First-principles data

CaCu5-type LaCo$_5$ (P6/mmm, No. 191) by SevenNet-l3i5 (machine-learned potential) -> unit-cell volume 87.28 Å³, number of formula units Z 1
NaLiZnTe$_2$ (P3m1, No. 156) by PET-OMAD-S (machine-learned potential) -> unit-cell volume (Z = 1) 128.3 Å³, volume per atom 25.65 Å³
ScPt$_2$Si$_2$ (P4/nmm, No. 129) by r2SCAN -> unit-cell volume (10 atoms) 161.4 Å³
Cs$_5$PtO$_2$Se (P4/mmm, No. 123) by r2SCAN+rVV10 -> unit-cell volume (9 atoms) 324.8 Å³